Formula	Symmetry	Functional	Result
Rb3Ce2ThSe6	C2/m	r²SCAN+rVV10	Ce 5d PDOS at EF (states/eV/Ce atom) 0.80; Ce 4f PDOS at EF (states/eV/Ce atom) 2.32; Th 6d PDOS at EF (states/eV/Th atom) 0.94; Th 5f PDOS at EF (states/eV/Th atom) 0.27; Se 4p PDOS at EF (states/eV/Se atom) 0.045
Zr6PtIn2	P-62m	r²SCAN	mean Bader charge on zirconium atoms 0.97 e; mean Bader charge on platinum atoms -2.60 e; mean Bader charge on indium atoms -1.60 e